Computed values

Ti$_{3}$RePd$_{10}$Cu$_{2}$ in Pmmm; DFT-PBEsol; average distance from Re to its 12 nearest neighbors: 2.726 Å